Ga4PdLa5 (P4/mmm, no. 123) | r2SCAN meta-GGA | ω_p: 3.17 eV | Fermi-surface rms average of v_F: 4.99 ×10⁵ m/s | interconnect figure of merit ρλ: 27.4 ×10⁻¹⁶ Ω m² | lowest Drude plasma frequency: 1.47 eV | maximum plasma energy ħω_p: 3.74 eV | resistivity–mean free path product along the best axis: 19.9 ×10⁻¹⁶ Ω m²